Mg$_{3}$MoN$_{4}$ [#31] was studied in Meep, on r2SCAN with the gap of HSE06, where its WGP ER (λ = 193 nm) equals 38.9 dB and its wire-grid transmittance T at λ = 193 nm equals 20 %.

Ga$_{2}$La$_{3}$Pd$_{6}$ [#229] was studied in Meep, on r2SCAN, where its WGP ER (λ = 193 nm) equals 11.4 dB and its wire-grid transmittance T at λ = 193 nm equals 24 %.